First-principles data

When Ba8Se3S4 (C2/m) is calculated with r²SCAN+rVV10, the ΔE_hull is 31 meV per atom, the cohesive energy Ec is 4.78 eV per atom, the density of states at the Fermi level is 0.35 per eV per atom, the band value of the electronic specific heat coefficient is 12.3 mJ/(mol K²) and the crystal density is 4.49 g cm⁻³.

When Ca2GaGe3Rh4 (P-4m2, no. 115) is calculated with r2SCAN, the ΔE_hull is 38 meV per atom, the cohesive energy Ec is 4.85 eV per atom, the density of states at the Fermi level is 0.43 per eV per atom, the band value of the electronic specific heat coefficient is 10.1 mJ/(mol K²) and the crystal density is 7.27 g cm⁻³.

We ran r2SCAN on CuGa2Ru (P4/mmm, no. 123) and found that its ΔE_hull is 102 meV per atom, its cohesive energy Ec is 4.19 eV per atom, its density of states at the Fermi level is 0.29 per eV per atom, its band value of the electronic specific heat coefficient is 2.76 mJ/(mol K²) and its crystal density is 9.42 g cm⁻³.

When Am2BaFeS5 (I4/mcm, no. 140) is calculated with r2SCAN, the ΔE_hull is 8 meV per atom, the cohesive energy Ec is 4.72 eV per atom, the density of states at the Fermi level is 0.83 per eV per atom, the band value of the electronic specific heat coefficient is 17.55 mJ/(mol K²), the crystal density is 6.75 g cm⁻³ and the formation energy per atom including spin-orbit coupling is -1.846 eV per atom.

We ran r2SCAN on NiSeS (P213) and found that its constant-volume heat capacity (Cv, 50 K) is 14.1 J/(mol K), its constant-volume heat capacity (Cv, 100 K) is 40.5 J/(mol K), its constant-volume heat capacity (Cv, 200 K) is 62.1 J/(mol K), its constant-volume heat capacity (Cv, 298 K) is 68.4 J/(mol K), its constant-volume heat capacity (Cv, 600 K) is 73.2 J/(mol K) and its constant-volume heat capacity (Cv, 1000 K) is 74.1 J/(mol K).

When ordered Mg0.125Zn0.875Se (F-43m, no. 216) is calculated with r²SCAN, harmonic, the vibrational contribution to the entropy at 298 K using the r²SCAN functional is 71.4 J/(mol K), the highest q = 0 phonon frequency from the analytic part of the r2SCAN dynamical matrix is 311 1/cm, the largest imaginary phonon frequency (r2SCAN, given as negative, 0 if none) is 0 1/cm, the r2SCAN frequency of the lowest optical mode at Γ (negative values denote imaginary frequencies) is 54 1/cm, the avg. phonon freq. (DFT, r2SCAN) is 159 1/cm and the r2SCAN ZPE is 29.5 meV per atom.

We ran r2SCAN on Al11IrMg17 (Cm, no. 8) and found that its ΔE_hull is 24 meV per atom, its cohesive energy Ec is 2.70 eV per atom, its density of states at the Fermi level is 0.32 per eV per atom, its band value of the electronic specific heat coefficient is 22.0 mJ/(mol K²), its crystal density is 2.69 g cm⁻³ and its formation energy per atom including spin-orbit coupling is -0.089 eV per atom.

We ran PBEsol+DMFT on CaGaTiZn (F-43m, no. 216) and found that its coefficient of the T-linear term in the electronic heat capacity is 19.660 mJ/(mol K²).

When NiAl (Ni → Pt substitution at 2 of 10 Ni sites) is calculated with r2SCAN, the excess volume relative to the pure elements is -10.0 %, the formation enthalpy is -0.738 eV/atom and the energy relative to competing phases is 0.025 eV/atom.

When Ge2HoMn2 (I4/mmm, no. 139) is calculated with r2SCAN, the ΔE_hull is 0.0 meV per atom, the density of states at the Fermi level is 0.50 per eV per atom, the band value of the electronic specific heat coefficient is 5.90 mJ/(mol K²), the crystal density is 7.81 g cm⁻³ and the net non-4f magnetic moment is 0.00 μB per formula unit.

When InRu2Y3 (P4/mmm, no. 123) ([100] axis strained uniaxially by +1%) is calculated with PBEsol+DMFT, the coefficient of the T-linear term in the electronic heat capacity is 7.944 mJ/(mol K²).

When Cu2Cr3TiS8 (R-3m) is calculated with r2SCAN, the constant-volume heat capacity (Cv, 50 K) is 55 J/(mol K), the constant-volume heat capacity (Cv, 100 K) is 158 J/(mol K), the constant-volume heat capacity (Cv, 200 K) is 272 J/(mol K), the constant-volume heat capacity (Cv, 298 K) is 311 J/(mol K), the constant-volume heat capacity (Cv, 600 K) is 339 J/(mol K) and the constant-volume heat capacity (Cv, 1000 K) is 346 J/(mol K).

We ran PBEsol+DMFT on Al2Co (Fm-3m, no. 225) and found that its coefficient of the T-linear term in the electronic heat capacity is 5.565 mJ/(mol K²).

We ran a learned potential, quasi-harmonic to first order, at constant pressure, on a structure that the potential relaxed and DFT didn't on BiNaNiO4 (Pmc2_1, no. 26) and found that its Cp at room temperature (MLIP) is 143.5 J/(mol K).

We ran PBEsol+DMFT on Ga3NiRu2 (P4/mmm, no. 123) and found that its coefficient of the T-linear term in the electronic heat capacity is 7.878 mJ/(mol K²).

When Bi2CrTe6Tl3 (C2/m, no. 12) is calculated with r²SCAN+rVV10, the ΔE_hull is 25 meV per atom, the cohesive energy Ec is 2.93 eV per atom, the density of states at the Fermi level is 0.03 per eV per atom, the band value of the electronic specific heat coefficient is 0.7 mJ/(mol K²), the crystal density is 7.85 g cm⁻³ and the formation energy per atom including spin-orbit coupling is -0.283 eV per atom.

When rock-salt SnSe (Fm-3m) is calculated with PET-OMAD-S (machine-learned potential), the average linear thermal expansion coefficient at room temperature is 22.45 ×10⁻⁶ K⁻¹, the Grüneisen constant γ at room temperature is 2.367, the Cp(300 K) is 51.40 J/(mol K) and the entropy at 298.15 K is 96.44 J/(mol K). As measured, SnSe (Pnma) has a standard entropy of 86.2 J/(mol K) (298 K). As measured, SnSe (α, Pnma) has a heat capacity of 51.91 J/(mol K) (298.15 K).

When BiPt4Sb3Sc4 (P-43m, no. 215) is calculated with PBEsol, the average linear thermal expansion coefficient at room temperature is 8.813 ×10⁻⁶ K⁻¹, the Grüneisen constant γ at room temperature is 1.745, the Cp(300 K) is 287.9 J/(mol K) and the entropy at 298.15 K is 424.1 J/(mol K).

We ran PBEsol+DMFT on CoCuSn2(11-20) (P-6m2, no. 187) (4.0 Å thick) and found that its coefficient of the T-linear term in the electronic heat capacity is 10.612 mJ/(mol K²).

We ran PBEsol+DMFT on Co2Ge (Pnma) (+1.6% uniaxial strain along [010], other dimensions held) and found that its coefficient of the T-linear term in the electronic heat capacity is 20.055 mJ/(mol K²).

We ran PBEsol+DMFT on C2CrN2W3 (P-6m2, no. 187) and found that its coefficient of the T-linear term in the electronic heat capacity is 10.144 mJ/(mol K²).

We ran PET-OMAD-S (machine-learned potential) on ordered LaP0.5As0.5 (R-3m, no. 166) and found that its lowest Γ-point phonon frequency excluding acoustic modes (imaginary reported as negative) is 78.66 1/cm, its average linear thermal expansion coefficient at room temperature is 6.788 ×10⁻⁶ K⁻¹, its Grüneisen constant γ at room temperature is 1.007, its Cp(300 K) is 48.68 J/(mol K) and its entropy at 298.15 K is 83.72 J/(mol K).

We ran r2SCAN on CHf2Tl (P6_3/mmc, no. 194) and found that its S_vib at 50 K is 16.4 J/(mol K), its S_vib at 100 K is 48.4 J/(mol K), its S_vib at 200 K is 95.6 J/(mol K), its S_vib at 298 K is 128.4 J/(mol K), its S_vib at 600 K is 192.4 J/(mol K) and its S_vib at 1000 K is 242.0 J/(mol K).

We ran r2SCAN on Zr3Ir2Si3 (Cmcm) and found that its ΔE_hull is 41 meV per atom, its cohesive energy Ec is 6.77 eV per atom, its density of states at the Fermi level is 0.59 per eV per atom, its band value of the electronic specific heat coefficient is 11.12 mJ/(mol K²), its crystal density is 9.26 g cm⁻³ and its formation energy per atom including spin-orbit coupling is -1.100 eV per atom.

We ran r2SCAN on Au5Pd2Zn5 (C2/m, no. 12) and found that its ΔE_hull is 73 meV per atom, its cohesive energy Ec is 2.98 eV per atom, its density of states at the Fermi level is 0.27 per eV per atom, its band value of the electronic specific heat coefficient is 7.6 mJ/(mol K²), its crystal density is 13.21 g cm⁻³ and its formation energy per atom including spin-orbit coupling is -0.256 eV per atom.

When CoSiV(11-20) (R-3m, no. 166) (5.6 Å thick) is calculated with PBEsol+DMFT, the coefficient of the T-linear term in the electronic heat capacity is 28.752 mJ/(mol K²).

When CaO2Rh2Sr (P-4m2, no. 115) (superlattice period 1 + 1) is calculated with PBEsol+DMFT, the coefficient of the T-linear term in the electronic heat capacity is 26.718 mJ/(mol K²).

We ran r2SCAN on NbScW4 (F-43m, no. 216) and found that its ΔE_hull is 59 meV per atom, its cohesive energy Ec is 7.04 eV per atom, its density of states at the Fermi level is 0.34 per eV per atom, its band value of the electronic specific heat coefficient is 4.80 mJ/(mol K²), its crystal density is 13.56 g cm⁻³ and its formation energy per atom including spin-orbit coupling is 0.028 eV per atom.

We ran PBEsol+DMFT on inverse perovskite InNTi3 (-2.4% isotropic strain within the (111) plane) and found that its coefficient of the T-linear term in the electronic heat capacity is 12.505 mJ/(mol K²).

When Ba2MoN5Ta (Cmc2_1, no. 36) is calculated with r2SCAN, the S_vib at 50 K is 26.1 J/(mol K), the S_vib at 100 K is 72.9 J/(mol K), the S_vib at 200 K is 153.9 J/(mol K), the S_vib at 298 K is 217.8 J/(mol K), the S_vib at 600 K is 352.8 J/(mol K) and the S_vib at 1000 K is 461.7 J/(mol K).

When GeSi (Pmma) is calculated with r2SCAN, the S_vib at 50 K is 3.8 J/(mol K), the S_vib at 100 K is 13.6 J/(mol K), the S_vib at 200 K is 33.6 J/(mol K), the S_vib at 298 K is 49.4 J/(mol K), the S_vib at 600 K is 81.6 J/(mol K) and the S_vib at 1000 K is 106.4 J/(mol K).

When AgAl (Pmma, no. 51) is calculated with r2SCAN, the average linear thermal expansion coefficient at room temperature is 20.17 ×10⁻⁶ K⁻¹, the Grüneisen constant γ at room temperature is 2.541, the Cp(300 K) is 49.62 J/(mol K) and the entropy at 298.15 K is 72.34 J/(mol K).